Computed values

* 2D heterostructure Mo0.25W0.75Se2/MoSeTe: r2SCAN+rVV10 with HSE06 band edges barrier height for electrons going from MoSeTe to Mo0.25W0.75Se2 -0.171 eV
* 2D heterostructure InOCl/Mo0.5W0.5Te2: r2SCAN+rVV10 with HSE06 band edges barrier height for electrons going from Mo0.5W0.5Te2 to InOCl -0.809 eV
* 2D heterostructure Bi2Te3/HfSSe: r2SCAN+rVV10 with HSE06 band edges barrier height for electrons going from HfSSe to Bi2Te3 -0.281 eV
* SrFI on ZrSe3: r2SCAN+rVV10 with HSE06 band edges barrier height for electrons going from ZrSe3 to SrFI 2.78 eV
* 2D heterostructure MoO3/PdS2: r2SCAN+rVV10 with HSE06 band edges (remark: unreliable, as it has next to no gap) barrier height for electrons going from PdS2 to MoO3 -1.35 eV
* 2D heterostructure PtTe2/Mo0.5W0.5Se2: r2SCAN+rVV10 with HSE06 band edges barrier height for electrons going from Mo0.5W0.5Se2 to PtTe2 -0.224 eV
* 2D heterostructure Mo0.75W0.25Se2/WSSe: r2SCAN+rVV10 with HSE06 band edges barrier height for electrons going from WSSe to Mo0.75W0.25Se2 -0.413 eV
* SnS on GaS: r2SCAN+rVV10 with HSE06 band edges barrier height for electrons going from GaS to SnS 0.566 eV
* PtS2 on Mo0.25W0.75S2: r2SCAN+rVV10 with HSE06 band edges barrier height for electrons going from Mo0.25W0.75S2 to PtS2 -0.356 eV
* 2D heterostructure MgCl2/BiOI: r2SCAN+rVV10 with HSE06 band edges barrier height for electrons going from BiOI to MgCl2 3.00 eV
* 2D heterostructure Mo0.5W0.5Se2/ZrNCl: r2SCAN+rVV10 with HSE06 band edges barrier height for electrons going from ZrNCl to Mo0.5W0.5Se2 0.922 eV
* GaSe on PbI2: r2SCAN+rVV10 with HSE06 band edges barrier height for electrons going from PbI2 to GaSe 0.896 eV
* YOBr on antimonene: r2SCAN+rVV10 with HSE06 band edges barrier height for electrons going from antimonene to YOBr 1.22 eV
* HfSSe on PtTeS: r2SCAN+rVV10 with HSE06 band edges barrier height for electrons going from PtTeS to HfSSe 0.428 eV
* 2D heterostructure MgAl2Se4/HfNI: r2SCAN+rVV10 with HSE06 band edges barrier height for electrons going from HfNI to MgAl2Se4 0.580 eV
* 2D heterostructure WSeTe/MoS2: r2SCAN+rVV10 with HSE06 band edges barrier height for electrons going from MoS2 to WSeTe 0.918 eV
* 2D heterostructure WSeS/WSeTe: r2SCAN+rVV10 with HSE06 band edges barrier height for electrons going from WSeTe to WSeS -0.763 eV
* 2D heterostructure HfSSe/PtSeTe: r2SCAN+rVV10 with HSE06 band edges (remark: unreliable, as it has next to no gap) barrier height for electrons going from PtSeTe to HfSSe -0.964 eV
* 2D heterostructure GaGeTe/HfS2: r2SCAN+rVV10 with HSE06 band edges barrier height for electrons going from HfS2 to GaGeTe 1.03 eV